Crystal & Space group & Theory & Result \\
\hline
RbTlAg$_2$Cl$_4$ & I222 & r2SCAN+rVV10 & conventional cell volume 439.4 Å³; number of formula units Z 2; volume per atom 27.46 Å³ \\
CrMn$_4$Rh$_{10}$Ga$_5$ & R-3m & r2SCAN & unit-cell volume (hexagonal axes) 819.6 Å³; number of formula units Z 3 \\
InAl$_5$Sb$_6$ & C222 & PBEsol & unit cell volume (24 atoms) 723.2 Å³ \\
Mg4 S1 Se1 Te2 & Pm & PBEsol & unit cell volume 227.9 Å³; number of formula units Z 1 \\
Sn$_4$TiS$_4$Se$_6$ & P3m1 & SevenNet-l3i5+D3(BJ) (machine-learned potential) & cell volume (Z = 1) 354.0 Å³ \\
NbTa$_2$VC$_2$ & Pm & PET-OMAD-S (machine-learned potential) & volume of the conventional unit cell 77.66 Å³; number of atoms in the cell 6 \\
Ni$_2$B (dinickel boride) & I4/mcm & PBEsol & unit-cell volume 101.9 Å³; number of atoms in the cell 12; volume per atom 8.488 Å³ \\
YAu$_5$ & P4/mmm & HSE06 & unit cell volume 116.2 Å³; number of atoms in the cell 6 \\